DFT (r2SCAN) gives InGa2 (space group I4/mmm) an electrons per atom (filled shells, In 5s) of 1.2, a band centre from the Fermi level (filled shells, In 5s) of -4.57 eV, an electrons per atom (filled shells, In 5p) of 1.7, a band centre from the Fermi level (filled shells, In 5p) of -4.12 eV, an electrons per atom (filled shells, Ga 4s) of 1.3 and a band centre from the Fermi level (filled shells, Ga 4s) of -5.09 eV.

Boltzmann equation in r2SCAN+rVV10 gives AlInMgS$_4$ (space group P4$_1$22) (temperature: 300) a mean lattice thermal conductivity at 300 K by the Boltzmann equation in r2SCAN of 6.37 W/(m K), a lattice thermal conductivity in its worst direction at 300 K by the Boltzmann equation in r2SCAN of 6.27 W/(m K), a ratio of the best direction's lattice thermal conductivity to the worst's at 300 K by the Boltzmann equation in r2SCAN of 1.05, a mean width of the phonons, as a share of their frequency, in r2SCAN with dispersion forces at 300 K of 1.6 % and a share of the lattice thermal conductivity that is tunnelling between modes in r2SCAN with dispersion forces at 300 K of 6.04 %.

HSE06 + SOC predicts that free carriers (electrons) in akimotoite (magnesium metasilicate) (space group R$\bar{3}$) has a highest power factor over relaxation time (300 K) of 2.6 ×10¹⁰ W/(m K² s), a highest power factor over relaxation time (600 K) of 7.3 ×10¹⁰ W/(m K² s) and a highest power factor over relaxation time (900 K) of 13 ×10¹⁰ W/(m K² s).

HSE06+BSE gives LaAlAs2O6 (space group R-3) (remark: doubtful) a binding energy of the lowest direct exciton of 0.858 eV, an energy of the lowest bright exciton of 3.788 eV and a refractive index at 589 nm with excitons of 2.267.

DFT (r2SCAN) predicts that K3HgZn2F9 (space group P-3m1) has a mean Bader basin volume (K) of 19.2 Å³, a mean Bader basin volume (Hg) of 17.2 Å³, a mean Bader basin volume (Zn) of 8.3 Å³ and a mean Bader basin volume (F) of 14.5 Å³.

DFT (r2SCAN) gives Sc$_5$Y$_2$Zr (space group Pbam) a magnetic moment of 0.0 μB per atom.

DFT (r2SCAN) predicts that Ni$_2$Sb$_2$Sc (space group P4/nmm) has a reflectance (450 nm) of 43 %, a reflectance (550 nm) of 50 %, a reflectance (633 nm) of 53 % and a reflectance (650 nm) of 53 %.

r2SCAN+rVV10 predicts that Fm-3m NaF(100) on R-3m NaScO2(10-14) has a work of separation of 1.19 J/m², a shortest distance across of 2.27 Å and an interface dipole of -1.01 eV.

r2SCAN+U gives Co$_3$FeKO$_{12}$P$_3$ (space group Pnnm) a site moments (Fe) of 3.44 μB.

DFT (r2SCAN) gives As$_2$SrZn (space group Pnma) a mean Bader charge (Sr) of 1.42 e, a mean Bader charge (Zn) of 0.50 e and a mean Bader charge (As) of -0.96 e.

r2SCAN + SOC predicts that BiScSe3 (space group P21/m) (remark: The undoped crystal's own electrons and holes change the coefficient by 10 μV/K or more up to 10¹⁸ per cm³ at 600 K and up to 10¹⁹ at 900 K, and the second set's often at heavier doping and lower temperature too. Those values hang on the gap, and on giving electrons and holes the same relaxation time. r2SCAN usually makes a gap too narrow. HSE06 gives these bands a gap of 0.84 eV) has a undoped conductivity over relaxation time (best conducting, 300 K) of 1.8e-05 ×10¹⁸ per Ω m s, a undoped conductivity over relaxation time (best conducting, 600 K) of 0.019 ×10¹⁸ per Ω m s, a undoped conductivity over relaxation time (best conducting, 900 K) of 0.22 ×10¹⁸ per Ω m s, a undoped conductivity over relaxation time (second, 300 K) of 9.6e-06 ×10¹⁸ per Ω m s, a undoped conductivity over relaxation time (second, 600 K) of 0.012 ×10¹⁸ per Ω m s and a undoped conductivity over relaxation time (second, 900 K) of 0.16 ×10¹⁸ per Ω m s.

DFT (r2SCAN) gives CoLaNi$_2$ (space group R$\bar{3}$m) a resistivity times mean free path along worst axis of 24.8 ×10⁻¹⁶ Ω m².

DFT (r2SCAN) predicts that the (103) surface of LaIrPO (space group P4/nmm) has a surface energy of 1.0 J/m².

AM05 predicts that manganese carbodiimide (MnCN$_2$) (space group P$\bar{6}$m2) has a magnetic moment of 0.0 μB per atom.

DFT (r2SCAN) gives LiO$_6$PW (space group Pna2$_1$) a formation energy of -2.3 eV per atom.

DFT (r2SCAN) predicts that HfO2 (space group P-3m1) has a magnetic moment of 0.0 μB per atom.